- AuPd<sub>12</sub>Cr<sub>3</sub> (P4/mmm): DFT-r2SCAN volume 14.9 Å³/atom
- Sn<sub>2</sub>Ga<sub>3</sub>NiLa<sub>3</sub> (P-62m): DFT-r2SCAN quadrupole coupling size (Ni) 3.58 MHz, highest NQR line (Ni) 1.79 MHz, field gradient Vzz (Ga) -5.68 ×10²¹ V/m², field gradient's asymmetry (Ga) 0.76, quadrupole coupling size (Ga) 23.5 MHz, highest NQR line (Ga) 12.8 MHz